Simulation summary

crystal  space group  functional  convex hull distance ΔE_hull [meV per atom]  cohesive energy [eV atom⁻¹]  electronic DOS g(EF) [per eV per atom]  Sommerfeld constant without mass enhancement [mJ/(mol K²)]  density ρ [g/cc]
La2Rh3Cu7  P2/m  r2SCAN meta-GGA  2  4.62  0.39  10.9  9.01